crystal  symmetry  case  functional  E_ads(O) from RPBE [eV]
V3C  Cmcm  (010) surface  RPBE  -2.61
FeIr₅(131) surface  Cmmm, No. 65  slab: large  RPBE  0.50